DFT results

formula  space group  functional  remark  result
BiMn2VO7  Cm  DFT-PBE  -  unit cell volume (Z = 2) 276.8 Å³; volume per atom 12.58 Å³
AlCu  P63/mmc  PW91  -  unit cell volume 62.30 Å³; number of formula units Z 2; volume per atom 15.57 Å³
B2 YRh  -  revPBE  -  volume of the conventional unit cell (2 atoms) 41.26 Å³
TlPdTe  Pnma  DFT (r2SCAN)  -  volume of the unit cell (Z = 4) 301.8 Å³
4H-SrMnO3  P63/mmc  DFT-PBEsol  not the ground state  unit cell volume (20 atoms) 230.7 Å³
CaRuSn2  Cmcm  DFT (r2SCAN)  -  unit cell volume 357.4 Å³; number of atoms in the cell 16; volume per atom 22.34 Å³
trisodium phosphate (Na3PO4)  Pnma  r2SCAN+rVV10  -  cell volume V (32 atoms) 433.0 Å³; volume per atom 13.53 Å³
K8Ag4InAl3As8  P-42m  r2SCAN+rVV10  -  volume of the unit cell 597.6 Å³; number of formula units Z 1
Pt8SbP2  C2/m  DFT (r2SCAN)  -  volume of the unit cell (22 atoms) 355.0 Å³
Ag2Be3S4  P-4m2  DFT-PBE  -  conventional cell volume (9 atoms) 140.5 Å³
Zr2TiVC4  Pmmm  SevenNet-l3i5 (machine-learned potential)  -  cell volume (Z = 1) 92.25 Å³; volume per atom 11.53 Å³
C14H18Cu2N2O14  P-1  r2SCAN+rVV10  -  volume of the conventional unit cell 456.0 Å³; number of atoms in the cell 50; volume per atom 9.120 Å³